Simulation summary

We ran r2SCAN+rVV10 on Se2S10 [Pnnm] and found that its unit cell volume is 634.6 Å³, its number of formula units Z is 2 and its volume per atom is 26.44 Å³.
When Ga2NiY [Cmcm, No. 63] is calculated with vdW-DF3-opt2, the cell volume (16 atoms) is 270.6 Å³ and the volume per atom is 16.91 Å³.
We ran rVV10 on strontium [Fm-3m, No. 225] and found that its unit cell volume is 209.9 Å³ and its number of atoms in the cell is 4.
We ran optB86b-vdW on MoTa [Pm-3m, No. 221] and found that its conventional cell volume is 33.17 Å³ and its number of formula units Z is 1.